non-crystalline AlMgYON (22.3 at.% Al, 12.7 at.% Mg, 8.8 at.% Y, 50 at.% O and 6.2 at.% N) | r2SCAN+rVV10 (remark: a learned potential made the glass) | c_v (harmonic, 500 K): 0.835 J/(g K) | c_v (harmonic, 600 K): 0.872 J/(g K)
non-crystalline Se-S-Ge (32 at.% S and 5 at.% Ge, balance Se) | r2SCAN+rVV10 (remark: a learned potential made the glass) | c_v (harmonic, 500 K): 0.381 J/(g K) | c_v (harmonic, 600 K): 0.384 J/(g K)
non-crystalline tantalum lanthanum oxide (Ta₀.₆₂La₀.₃₈O₂.₁₂) | r2SCAN+rVV10 (remark: a learned potential made the glass) | c_v (harmonic, 500 K): 0.350 J/(g K) | c_v (harmonic, 600 K): 0.361 J/(g K)
non-crystalline bismuth tantalum oxide (Bi₀.₅Ta₀.₅O₂) | r2SCAN+rVV10 (remark: a learned potential made the glass) | c_v (harmonic, 500 K): 0.298 J/(g K) | c_v (harmonic, 600 K): 0.307 J/(g K)
a-Zr-La-Ta-Cu (20 at.% La, 19 at.% Ta and 10 at.% Cu, balance Zr) | DFT-r2SCAN (remark: a learned potential made the glass; the alloy has partly unmixed) | c_v (harmonic, 100 K): 0.172 J/(g K) | c_v (harmonic, 150 K): 0.194 J/(g K) | c_v (harmonic, 200 K): 0.203 J/(g K) | c_v (harmonic, 250 K): 0.208 J/(g K) | c_v (harmonic, 300 K): 0.210 J/(g K) | c_v (harmonic, 400 K): 0.213 J/(g K)
non-crystalline Te-Ge-Se (44 at.% Ge and 11 at.% Se, balance Te) | r2SCAN+rVV10 (remark: a learned potential made the glass) | c_v (harmonic, 100 K): 0.196 J/(g K) | c_v (harmonic, 150 K): 0.224 J/(g K) | c_v (harmonic, 200 K): 0.236 J/(g K) | c_v (harmonic, 250 K): 0.242 J/(g K) | c_v (harmonic, 300 K): 0.246 J/(g K) | c_v (harmonic, 400 K): 0.249 J/(g K)
non-crystalline SiLaAlON (23 at.% Si, 12.8 at.% La, 1.9 at.% Al, 50.4 at.% O and 11.8 at.% N) | r2SCAN+rVV10 (remark: a learned potential made the glass) | c_v (harmonic, 100 K): 0.194 J/(g K) | c_v (harmonic, 150 K): 0.288 J/(g K) | c_v (harmonic, 200 K): 0.364 J/(g K) | c_v (harmonic, 250 K): 0.426 J/(g K) | c_v (harmonic, 300 K): 0.476 J/(g K) | c_v (harmonic, 400 K): 0.550 J/(g K)
non-crystalline silicon aluminum boron oxide (Si₀.₆₅Al₀.₂₁B₀.₁₄O₁.₈₂₅) | r2SCAN+rVV10 (remark: a learned potential made the glass; the cells have voids) | c_v (harmonic, 100 K): 0.269 J/(g K) | c_v (harmonic, 150 K): 0.424 J/(g K) | c_v (harmonic, 200 K): 0.555 J/(g K) | c_v (harmonic, 250 K): 0.667 J/(g K) | c_v (harmonic, 300 K): 0.761 J/(g K) | c_v (harmonic, 400 K): 0.905 J/(g K)
amorphous As27Te29S27Se17 | r2SCAN+rVV10 (remark: a learned potential made the glass) | c_v (harmonic, 100 K): 0.216 J/(g K) | c_v (harmonic, 150 K): 0.256 J/(g K) | c_v (harmonic, 200 K): 0.277 J/(g K) | c_v (harmonic, 250 K): 0.289 J/(g K) | c_v (harmonic, 300 K): 0.296 J/(g K) | c_v (harmonic, 400 K): 0.304 J/(g K)
non-crystalline Al-La-Ti-O (cation ratio Al:La:Ti = 79:16:5) | r2SCAN+rVV10 (remark: a learned potential made the glass) | c_v (harmonic, 100 K): 0.201 J/(g K) | c_v (harmonic, 150 K): 0.332 J/(g K) | c_v (harmonic, 200 K): 0.446 J/(g K) | c_v (harmonic, 250 K): 0.537 J/(g K) | c_v (harmonic, 300 K): 0.609 J/(g K) | c_v (harmonic, 400 K): 0.705 J/(g K)
non-crystalline Si:H (32 at.% H, 1.885 g/cc) | r2SCAN+rVV10 (remark: a learned potential made the glass; the alloy has partly unmixed) | c_v (harmonic, 100 K): 0.328 J/(g K) | c_v (harmonic, 150 K): 0.509 J/(g K) | c_v (harmonic, 200 K): 0.658 J/(g K) | c_v (harmonic, 250 K): 0.771 J/(g K) | c_v (harmonic, 300 K): 0.855 J/(g K) | c_v (harmonic, 400 K): 0.963 J/(g K)
non-crystalline aluminum boron magnesium oxide (Al₀.₆₂B₀.₃₂Mg₀.₀₆O₁.₄₇) | r2SCAN+rVV10 (remark: a learned potential made the glass) | c_v (harmonic, 100 K): 0.252 J/(g K) | c_v (harmonic, 150 K): 0.427 J/(g K) | c_v (harmonic, 200 K): 0.582 J/(g K) | c_v (harmonic, 250 K): 0.712 J/(g K) | c_v (harmonic, 300 K): 0.819 J/(g K) | c_v (harmonic, 400 K): 0.976 J/(g K)
non-crystalline HfAlON (33.7 at.% Hf, 4.6 at.% Al, 36.4 at.% O and 25.3 at.% N) | r2SCAN+rVV10 (remark: a learned potential made the glass) | c_v (harmonic, 500 K): 0.312 J/(g K) | c_v (harmonic, 600 K): 0.323 J/(g K)
non-crystalline Ge-Se-As (35 at.% Se and 30 at.% As, balance Ge) | r2SCAN+rVV10 (remark: a learned potential made the glass) | c_v (harmonic, 500 K): 0.323 J/(g K) | c_v (harmonic, 600 K): 0.325 J/(g K)
non-crystalline zirconium tantalum aluminum oxide (Zr₀.₅₁Ta₀.₃₄Al₀.₁₅O₂.₀₉₅) | r2SCAN+rVV10 (remark: a learned potential made the glass) | c_v (harmonic, 500 K): 0.467 J/(g K) | c_v (harmonic, 600 K): 0.485 J/(g K)
non-crystalline SiC₁.₇₇₈ (2.861 g/cc) | r2SCAN+rVV10 (remark: a learned potential made the glass) | c_v (harmonic, 500 K): 1.05 J/(g K) | c_v (harmonic, 600 K): 1.13 J/(g K)